Calculated properties

With PBEsol+DMFT, we obtain for iron at the tin position in stannic sulfide [Fd-3m] (25% Fe) a largest lasting moment of a d shell in the paramagnet of 2.211 μB and a largest instantaneous moment of a d shell of 2.553 μB.
Calculations on YPd6Au5 [Cmmm] with r²SCAN yield a plasma frequency of 4.35 eV, a rms Fermi velocity of 6.92 ×10⁵ m/s, a resistivity times mean free path of 19.4 ×10⁻¹⁶ Ω m², a lowest plasma frequency of 4.32 eV, a highest plasma frequency of 4.41 eV and a resistivity times mean free path along best axis of 19.0 ×10⁻¹⁶ Ω m².
Calculations on Ga2GeTe [I-42d] with HSE06+SOC yield a undoped carriers of each sign (600 K) of 5.6e+14 per cm³ and a undoped carriers of each sign (900 K) of 4.6e+16 per cm³.
With r²SCAN, we obtain for Na7O2Br3 [I4/mmm] a r2SCAN gap without the coupling of 2.64 eV.
With r2SCAN+SOC, we obtain for Co5B2P [I4/mcm] an orbital moments (spins along c, P) of 0.002 μB and an orbital moments (spins along a, P) of 0.001 μB.
With r2SCAN+rVV10, we obtain for Ba2SiTe2S2 [P2_1/m] a highest phonon frequency of 527 cm-1, a highest longitudinal phonon frequency at gamma of 527 cm-1, a mean phonon frequency of 166 cm-1, a Debye temperature of the mean phonon frequency of 318 K, a widest phonon gap of 81 cm-1 and a zero point energy of 30.9 meV/atom.
With r²SCAN, we obtain for ZrWRh6 [P4/mmm] an interband ε2 (3 eV) of 30 and an interband ε2 (5 eV) of 11.
Calculations on C8H5CrNO3 [P2_1/c] with HSE yield a computed band gap of 3.89 eV.
With r²SCAN, we obtain for Fe2GeO5 [I4_1/amd] a volume of 12.0 Å³/atom.
Calculations on La2PdAu3Sn4 [P-4m2] with r²SCAN yield a mean Bader basin volume (La) of 24.3 Å³, a mean Bader basin volume (Pd) of 22.1 Å³, a mean Bader basin volume (Au) of 26.5 Å³ and a mean Bader basin volume (Sn) of 22.6 Å³.
Calculations on C6H4Cu2N2S2 [Ama2] with r2SCAN+rVV10 shifted to the HSE06 gap yield a computed onset above band gap of 0.13 eV, an onset of direct absorption at 10 per μm of 3.33 eV, a direct absorption at 589 nm of 0.00 per μm and an efficiency of an ideal solar cell 0.5 μm thick by direct absorption of 10.0 %.
Calculations on Ti2Pd3/boron arsenide (001) with r²SCAN yield an interface energy of 0.39 J/m².
With r2SCAN+U, we obtain for CrSnO4 [I-4m2] a colour CIELAB (L*) of 44, a colour CIELAB (a*) of -12, a colour CIELAB (b*) of -6 and a colour CIELAB (C*) of 13.
Calculations on Ti5NbNi4 [P4/mmm] with r²SCAN yield a mean Bader basin volume (Ti) of 10.7 Å³, a mean Bader basin volume (Nb) of 21.4 Å³ and a mean Bader basin volume (Ni) of 17.0 Å³.
With r2SCAN+rVV10, we obtain for C16H24N6O22 [P-1] an energy above hull of 148 meV/atom, a cohesive energy of 4.75 eV/atom and a density of 1.86 g/cm³.
With r2SCAN+U, we obtain for KTiVF6 [C2/c] a largest spin moment within a sphere of 2.27 μB.